Computed values

At the r2SCAN level, CaCdAs [C2/m] (on the lattice of CaZnAs) shows a shear modulus (Hill average) of 23.71 GPa, a Young's modulus (Hill average) of 64.90 GPa, a Poisson's ratio (Hill average) of 0.368, a longitudinal speed of sound in a polycrystal of 4.525 km/s and a transverse speed of sound in a polycrystal of 2.066 km/s.
At the PBEsol level, sodium metaborate (NaBO2) [Cc] shows a shear modulus (Hill average) of 19.21 GPa, a Young's modulus (Hill average) of 49.98 GPa, a Poisson's ratio (Hill average) of 0.300, a longitudinal speed of sound in a polycrystal of 5.697 km/s and a transverse speed of sound in a polycrystal of 3.043 km/s.
At the PET-OMat-S (machine-learned potential) level, In3PSb2 [Imm2] shows a shear modulus (Hill average) of 22.13 GPa, a Young's modulus (Hill average) of 56.76 GPa, a Poisson's ratio (Hill average) of 0.282, a Vickers hardness (empirical estimate) of 3.342 GPa, a longitudinal speed of sound in a polycrystal of 3.741 km/s and a transverse speed of sound in a polycrystal of 2.060 km/s.
According to PET-OMat-S (machine-learned potential), RhCsSe2 [R-3m] has a shear modulus (Hill average) of 24.55 GPa, a Young's modulus (Hill average) of 63.14 GPa, an elastic constant C11 of 100.4 GPa, an elastic constant C12 of 28.59 GPa, an elastic constant C13 of 29.86 GPa and an elastic constant C33 of 70.46 GPa.
At the r2SCAN level, Al5Fe3 [P4/mmm] shows a shear modulus (Hill average) of 120.3 GPa, a Young's modulus (Hill average) of 291.5 GPa, an elastic constant C11 of 312.5 GPa, an elastic constant C12 of 109.6 GPa, an elastic constant C13 of 111.4 GPa and an elastic constant C33 of 239.1 GPa.
According to MACE-MPA-0 (machine-learned potential), SnFeLa2 [Pnma] (remark: doubtful: it relaxed to a cell whose proportions differ from the given one's by over 8%) has a shear modulus (Hill average) of 20.14 GPa, a Young's modulus (Hill average) of 51.95 GPa, a Poisson's ratio (Hill average) of 0.290, a longitudinal speed of sound in a polycrystal of 3.213 km/s, a transverse speed of sound in a polycrystal of 1.747 km/s and an elastic Debye temperature of 190.1 K.
At the PET-OMAD-S (machine-learned potential) level, VZr3C4 [Cmmm] shows a shear modulus (Hill average) of 164.7 GPa, a Young's modulus (Hill average) of 400.1 GPa, a Poisson's ratio (Hill average) of 0.215, a longitudinal speed of sound in a polycrystal of 8.266 km/s, a transverse speed of sound in a polycrystal of 4.983 km/s and an elastic Debye temperature of 723.4 K.
According to rigid-ion Morse (force field), TiBa2GeO6 [P4/mmm] has a shear modulus (Hill average) of 91.53 GPa, a Young's modulus (Hill average) of 233.8 GPa, an elastic constant C11 of 335.5 GPa, an elastic constant C12 of 46.31 GPa, an elastic constant C13 of 143.6 GPa and an elastic constant C33 of 235.2 GPa.
At the EAM (force field) level, Ni4PtCo2Fe [Pmmm] shows a shear modulus (Hill average) of 64.21 GPa, a Young's modulus (Hill average) of 172.4 GPa, a Poisson's ratio (Hill average) of 0.342, a longitudinal speed of sound in a polycrystal of 4.909 km/s, a transverse speed of sound in a polycrystal of 2.405 km/s and an elastic Debye temperature of 358.5 K.
According to PBEsol, GaIn5As2P2Sb2 [C2] has a shear modulus (Hill average) of 25.99 GPa, a Young's modulus (Hill average) of 67.39 GPa, a highest zone-centre vibration of the computed cell of 310.1 cm⁻¹, an energy of mixing from In5GaP4Sb2 and In5GaAs4Sb2 in the C222 structure of 0.138 meV/atom, a Poisson's ratio (Hill average) of 0.296 and a Vickers hardness (empirical estimate) of 3.925 GPa.
At the PET-OMat-S (machine-learned potential) level, WLuO4 [C2/c] shows a shear modulus (Hill average) of 74.68 GPa, a Young's modulus (Hill average) of 193.7 GPa, a Poisson's ratio (Hill average) of 0.297, a longitudinal speed of sound in a polycrystal of 5.168 km/s, a transverse speed of sound in a polycrystal of 2.776 km/s and an elastic Debye temperature of 402.2 K.
According to MACE-MPA-0 (machine-learned potential), Pd4FeTa [Cmmm] has a shear modulus (Hill average) of 70.16 GPa, a Young's modulus (Hill average) of 184.6 GPa, a highest zone-centre vibration of the computed cell of 205.4 cm⁻¹, a Poisson's ratio (Hill average) of 0.315, a longitudinal speed of sound in a polycrystal of 4.627 km/s and a transverse speed of sound in a polycrystal of 2.403 km/s.